Compound & Space group & System & Theory & Result \\
\hline
orthorhombic NaLaPbSeTe$_2$ & Cmcm, #63 & - & DFT (LDA) & mean atomic volume 29 Å^3/atom \\
tetragonal Ni$_2$PdHfGe$_2$ & P4mm, #99 & +3% biaxial strain in the (001) plane, other dimensions held & PET-OMat-S (machine-learned potential) & total energy per atom referenced to zero strain 23.22 meV/atom; average in-plane normal stress (+ tensile, − compressive) 7.607 GPa \\
orthorhombic TcSrO$_3$ & - & at 600 K & DFT-r2SCAN & κ$_{lat}$ 2.7 W/(m K); isotopically pure lattice thermal conductivity 2.7 W/(m K); lattice thermal conductivity κ$_L$ for 100 nm grains 2.4 W/(m K); lattice thermal diffusivity α$_L$ 0.87 mm²/s; C$_V$/V 3.14 MJ/(m³ K); heat-capacity-weighted mean anharmonic linewidth relative to frequency (%) 5.2 \\
triclinic C$_{16}$H$_{22}$N$_2$O$_4$S & P1, #1 & - & rVV10 & electron effective mass 2.13 m0 \\